First-principles data

According to PET-OMat-S (machine-learned potential), Ge3HfO8 (Cmmm) has a volume of the conventional unit cell (Z = 2) of 252.4 Å³. At the r2SCAN level, Ni4PdPtCo2 (Pmm2) shows a volume of the conventional unit cell of 95.52 Å³ and a number of formula units Z of 1. At the HSE06 level, NbRb4O4 (C2/m) shows a volume of the conventional unit cell of 432.4 Å³ and a number of atoms in the cell of 18. According to PBEsol, SnCd6S3Se4 (Cm) has a volume of the conventional unit cell (28 atoms) of 608.9 Å³ and a volume per atom of 21.75 Å³. At the r2SCAN level, AuNaS2 (P4/mbm) shows a volume of the conventional unit cell (8 atoms) of 173.2 Å³ and a volume per atom of 21.65 Å³. At the PBE level, As2Pb2O7 (Fd-3m) shows a volume of the conventional unit cell (Z = 8) of 1142 Å³ and a volume per atom of 12.98 Å³. At the r2SCAN+rVV10 level, NiZr2S4 (Cm) shows a volume of the conventional unit cell of 267.0 Å³ and a number of atoms in the cell of 14. According to optB86b-vdW, PbLi2I4 (P3m1) has a volume of the conventional unit cell of 256.8 Å³ and a number of atoms in the cell of 7.